We ran a search for hops corrected in HSE06 (with a learned potential, which alone relaxed some or all structures) on chalcopyrite magnesium germanium arsenide (ion: Mg, by: vacancy, directions: 1) and found that its HSE06 hybrid-functional diffusion barrier of magnesium vacancies along the easiest route is 0.72 eV.